{"formula": "lithium aluminum disulfide", "sg": "P-4m2, tetragonal", "case": "(001) surface", "xc": "r2SCAN", "surface energy per unit area [J/m²]": 0.59}
{"formula": "BeTa2", "sg": "I4/mcm, tetragonal", "case": "(301) surface", "xc": "r2SCAN", "surface energy per unit area [J/m²]": 3.12}
{"formula": "yavapaiite-type BaGeP2O8", "case": "(11-2) surface, O-terminated, with O and 2 O beneath", "xc": "r2SCAN", "surface energy per unit area [J/m²]": 0.71}
{"formula": "Pt3Ni5", "sg": "Cmmm, orthorhombic", "case": "(221) surface", "xc": "r2SCAN", "surface energy per unit area [J/m²]": 1.78}
{"formula": "Lu2Ca3Ge5", "sg": "Pnma, orthorhombic", "case": "(100) surface", "xc": "r2SCAN", "surface energy per unit area [J/m²]": 1.05}
{"formula": "Na3SF", "sg": "Pnma", "case": "(100) surface", "xc": "r2SCAN+rVV10", "surface energy per unit area [J/m²]": 0.47}
{"formula": "ScFe2", "sg": "Fd-3m", "case": "(210) surface", "xc": "r2SCAN", "surface energy per unit area [J/m²]": 2.12}
{"formula": "Mg2ZnS3", "sg": "Cc", "case": "(010) surface", "xc": "r2SCAN", "surface energy per unit area [J/m²]": 0.60}